Formula; Symmetry; Functional; Result
Pt3O4; #223; PBEsol; cell volume V (Z = 2) 173.5 Å³
WV6Si; #200; r2SCAN+SOC; "volume of the conventional unit cell (Z = 1) 107.6 Å³; volume per atom 13.45 Å³"
Na12Ba; I4/mmm; r2SCAN; "conventional cell volume 1049 Å³; number of formula units Z 2"
CdZnCa10O12; #12; PBE; "unit cell volume 661.2 Å³; number of atoms in the cell 48"
InRb2SbTe4; #10; PBEsol; "volume of the unit cell 284.4 Å³; number of atoms in the cell 8"
Si2OF6; R-3; r2SCAN; "volume of the conventional unit cell (hexagonal axes) 376.9 Å³; number of atoms in the cell 27"
Th3Bi2; I4/mmm; r2SCAN+rVV10; conventional cell volume (Z = 4) 648.2 Å³
CuTiLi2; #129; r2SCAN; "unit cell volume 131.4 Å³; number of atoms in the cell 8; volume per atom 16.42 Å³"